We ran r2SCAN meta-GGA on the (001) face of Y4BiSe4 in I4/m, no. 87 and found that its r2SCAN-calculated energy of nondissociative adsorption of H2 is -0.19 eV.
When electrons in Dy2NiAs2 in P63/mmc is calculated with HSE06 hybrid DFT, the Seebeck coefficient S at T = 600 K and doping concentration 1e+18 cm⁻³ is -20 μV/K, the Seebeck coefficient S at T = 600 K and doping concentration 1e+19 cm⁻³ is -20 μV/K, the Seebeck coefficient S at T = 600 K and doping concentration 1e+20 cm⁻³ is -22 μV/K and the Seebeck coefficient S at T = 600 K and doping concentration 1e+21 cm⁻³ is -30 μV/K.